DFT results

Pt5SSe4Te5 (space group No. 156), neutral missing Te atom (site 4 of 5), 45-atom host supercell by rVV10 => DOS near EF (about ±0.4 eV) 0.397 states/eV per atom
TiAl3-type Pd3In, Lu substituting for Pd (site 1 of 2), on 1 of 24 sublattice sites by r2SCAN meta-GGA => DOS near EF (about ±0.4 eV) 0.367 states/eV per atom
Y2Pt2NiPdIn2 (space group No. 156), m/n superlattice, m = 1, n = 1 by r2SCAN meta-GGA => DOS near EF (about ±0.4 eV) 0.546 states/eV per atom
HfTa2C (space group No. 63) by r2SCAN meta-GGA => DOS near EF (about ±0.4 eV) 0.442 states/eV per atom, E_rel (reference: Cmmm ordering, 67% unlike pairs) 139.6 meV/atom
ordered Ta0.2Nb0.8Mo (space group No. 123), neutral Ta-on-Mo antisite defect (site 3 of 3), 40-atom host supercell by DFT (PBEsol) => DOS near EF (about ±0.4 eV) 0.734 states/eV per atom
Sc2PtPd (space group No. 225), neutral Pd-on-Sc antisite defect, 32-atom host supercell by DFT (PBEsol) => DOS near EF (about ±0.4 eV) 0.598 states/eV per atom
Ag3AsO4 (space group No. 218), Hg substituting for Ag, on 1 of 12 sublattice sites by rev-vdW-DF2 => DOS near EF (about ±0.4 eV) 0.073 states/eV per atom
Nb5Se4 (space group No. 87) by GFN1-xTB (tight binding) => DOS near EF (about ±0.4 eV) 1.428 states/eV per atom
W4Cr3ReSn4 (space group No. 38) by SG4 => DOS near EF (about ±0.4 eV) 0.507 states/eV per atom
W5AlN6 (space group No. 156) by DFT (PBEsol) => DOS near EF (about ±0.4 eV) 0.558 states/eV per atom, polycrystalline shear modulus in the Voigt-Reuss-Hill approximation 79.21 GPa, Hill-averaged Young's modulus 218.2 GPa, C11 366.6 GPa, C12 225.1 GPa, C13 228.4 GPa
super-Cmcm InSb, under uniaxial strain of +2.4% in the [100] direction, other dimensions fixed by AM05 => DOS near EF (about ±0.4 eV) 0.395 states/eV per atom
CaGeN (space group P4/nmm), neutral Ge vacancy, 24-atom cell by DFT (PBEsol) => DOS near EF (about ±0.4 eV) 0.206 states/eV per atom
ScPtGe (space group No. 62), neutral Pt interstitial, 24-atom host supercell by DFT (PBEsol) => DOS near EF (about ±0.4 eV) 0.382 states/eV per atom
Ta16Cu2Au2AlGa3 (space group I422), at 3 GPa by DFT (PBEsol) => DOS near EF (about ±0.4 eV) 0.666 states/eV per atom
Ca3NiGa3 (space group No. 2), Pd substituting for Ni, on 1 of 4 sublattice sites by DFT (PBEsol) => DOS near EF (about ±0.4 eV) 0.654 states/eV per atom
Zr6FeSi2 (space group No. 157), Pb substituting for Si, on 1 of 6 sublattice sites by rMS-RPBEl => DOS near EF (about ±0.4 eV) 1.031 states/eV per atom
YNiB4 (space group No. 139), neutral missing Ni atom, 24-atom host supercell by r2SCAN meta-GGA => DOS near EF (about ±0.4 eV) 0.259 states/eV per atom
VMo2TaSe8 (space group No. 156), uniaxial strain ε = -1.5% along [11-20] by mBEEF => DOS near EF (about ±0.4 eV) 0.182 states/eV per atom, DOS spin polarization near EF 2.88 %, maximum local spin moment 1.300 μB
Cu2C3S3 (space group No. 2), vanadium substituting for Cu (site 1 of 3), on 1 of 8 sublattice sites by HSE06 hybrid DFT (remark: doubtful: the cells may be in different spin or electronic states, so their differences needn't come from the stated change) => DOS near EF (about ±0.4 eV) 0.070 states/eV per atom
Ca3Mg3In8 (space group C2/m), neutral Mg vacancy (next to 4 In and 4 Mg), 28-atom cell by r2SCAN+SOC => DOS near EF (about ±0.4 eV) 0.337 states/eV per atom
NiAs-type TiS by HSE06 hybrid DFT => DOS near EF (about ±0.4 eV) 0.358 states/eV per atom
Sc10Ga3Bi3 (space group No. 189), neutral Sc-on-Bi antisite defect, 32-atom host supercell by SOGGA => DOS near EF (about ±0.4 eV) 0.969 states/eV per atom
La2CuZn4Al3 (space group No. 115), neutral missing Zn atom (site 3 of 3), 30-atom host supercell by HSE06 hybrid DFT => DOS near EF (about ±0.4 eV) 0.415 states/eV per atom
Zr3As2 (space group No. 62) by r2SCAN+D3(BJ)-ATM => DOS near EF (about ±0.4 eV) 0.499 states/eV per atom